glassy germanium-tellurium-selenium (40 at.% Ge, 45 at.% Te and 15 at.% Se)
functional: r2SCAN+rVV10
remark: a learned potential made the glass
density: 5.230 g/cm³
Young's modulus: 23.386 GPa
mean coordination: 2.783
mean bond length: 2.618 Å
formation energy: -0.002 eV/atom

FeAlSi in I4mm
functional: r2SCAN meta-GGA
permittivity at 633 nm (ε1): 19
permittivity at 633 nm (ε2): 11

Sr3SnS4 in Pmm2
functional: r2SCAN+rVV10 and r2SCAN
strongest infrared line: 89 cm-1
strongest infrared line's intensity: 798 km/mol
total infrared intensity: 3765 km/mol
highest polar longitudinal frequency: 286 cm-1

MoPd₃Cu₂ in P4/mmm
functional: r2SCAN meta-GGA
unscreened plasma energy of free electrons: 5.58 eV
least unscreened plasma energy over polarisations: 5.03 eV
plasmonic quality −ε1/ε2 at 633 nm: 0.18
sunlight absorbed by an opaque piece: 32 %
daylight through a 10 nm film: 16 %
width of hyperbolic range: 0.00 eV

RbSmP₄O₁₂ in C2/c
functional: r2SCAN meta-GGA
remark: 4f levels left out
energy above hull: 0.0 meV/atom
density: 3.70 g/cm³

ScWP2 in P1
functional: r2SCAN+rVV10
states at Fermi level: 0.28 per eV per atom

LaYCo2Ge2C in Cm
functional: r2SCAN meta-GGA
electrons per atom (filled shells, La 5d): 2.3
electrons per atom (filled shells, La 4f): 0.2
band centre from the Fermi level (filled shells, La 4f): -2.13 eV
electrons per atom (filled shells, Y 4d): 2.0
electrons per atom (filled shells, Co 3d): 7.8
band centre from the Fermi level (filled shells, Co 3d): -2.43 eV

Cd₄GeSe₆ in Cc
functional: AMSET without the carriers' screening of phonons (r2SCAN's bands fitted to HSE06's, with spin-orbit coupling)
mobility of holes at 600 K by AMSET: 5 cm²/(V s)
peak power factor with holes at 600 K by AMSET: 4.1 μW/(cm K²)
Seebeck coefficient with 10¹⁹ holes per cm³ at 600 K by AMSET: 422 μV/K
peak figure of merit with holes at 600 K for an assumed lattice: 0.21
mobility of holes at 600 K by AMSET along the second-best axis: 5 cm²/(V s)
rate at which polar phonons scatter holes in the pure crystal at 600 K: 285.1 per ps